LuLaPbS4 (Pnma), element: Pb
functional: a learned potential, harmonic, at constant volume, on a structure that the potential relaxed and DFT didn't
constant-volume heat capacity C_V at 298 K (MLIP, harmonic approximation): 163.8 J/(mol K)

lithium thiophosphate (Li3PS4) (P-43m)
functional: a learned potential, harmonic, at constant volume, on a structure that the potential relaxed and DFT didn't
constant-volume heat capacity C_V at 298 K (MLIP, harmonic approximation): 164.8 J/(mol K)

Na3LiBe2F8 (P21/c), element: Li
functional: a learned potential, harmonic, at constant volume, on a structure that the potential relaxed and DFT didn't
constant-volume heat capacity C_V at 298 K (MLIP, harmonic approximation): 272 J/(mol K)

SrCaHg (Pnma), element: Sr
functional: a learned potential, harmonic, at constant volume, on a structure that the potential relaxed and DFT didn't
constant-volume heat capacity C_V at 298 K (MLIP, harmonic approximation): 73.5 J/(mol K)

CrGdH9 (P-6m2), element: H
functional: a learned potential, harmonic, at constant volume, on a structure that the potential relaxed and DFT didn't
constant-volume heat capacity C_V at 298 K (MLIP, harmonic approximation): 103 J/(mol K)

Be2Ni4KAs2 (P4/mmm)
functional: PET-MAD, harmonic, at constant volume, on a structure that the potential relaxed and DFT didn't
constant-volume heat capacity C_V at 298 K (MLIP, harmonic approximation): 196.2 J/(mol K)

HgNa2Ge (Cmcm), element: Na
functional: PET-OMAD, harmonic, at constant volume, on a structure that the potential relaxed and DFT didn't
constant-volume heat capacity C_V at 298 K (MLIP, harmonic approximation): 97.2 J/(mol K)

Au2PdNb (Pmmn), element: Au
functional: a learned potential, harmonic, at constant volume, on a structure that the potential relaxed and DFT didn't
constant-volume heat capacity C_V at 298 K (MLIP, harmonic approximation): 96.0 J/(mol K)

AlLiSi3O8 (Pc), element: Li
functional: a learned potential, harmonic, at constant volume, on a structure that the potential relaxed and DFT didn't
constant-volume heat capacity C_V at 298 K (MLIP, harmonic approximation): 199 J/(mol K)

Sn2SbSe2I3 (Cmc21)
functional: a learned potential, harmonic, at constant volume, on a structure that the potential relaxed and DFT didn't
constant-volume heat capacity C_V at 298 K (MLIP, harmonic approximation): 195.2 J/(mol K)

CdMg5S6 (P31m)
functional: a learned potential, harmonic, at constant volume, on a structure that the potential relaxed and DFT didn't
constant-volume heat capacity C_V at 298 K (MLIP, harmonic approximation): 263 J/(mol K)

Re3SnAs2P4 (I4/mmm), element: Sn
functional: a learned potential, harmonic, at constant volume, on a structure that the potential relaxed and DFT didn't
constant-volume heat capacity C_V at 298 K (MLIP, harmonic approximation): 221 J/(mol K)

NbP5O15 (P1)
functional: a learned potential, harmonic, at constant volume, on a structure that the potential relaxed and DFT didn't
constant-volume heat capacity C_V at 298 K (MLIP, harmonic approximation): 317 J/(mol K)

LiNa5B2P4 (P-1)
functional: a learned potential, harmonic, at constant volume, on a structure that the potential relaxed and DFT didn't
constant-volume heat capacity C_V at 298 K (MLIP, harmonic approximation): 258 J/(mol K)

Ir2Sr3O9 (P1)
functional: PET-OMat, harmonic, at constant volume, on a structure that the potential relaxed and DFT didn't
constant-volume heat capacity C_V at 298 K (MLIP, harmonic approximation): 287 J/(mol K)

NaMgCl3 (Pnma), element: Na
functional: a learned potential, harmonic, at constant volume, on a structure that the potential relaxed and DFT didn't
constant-volume heat capacity C_V at 298 K (MLIP, harmonic approximation): 116.5 J/(mol K)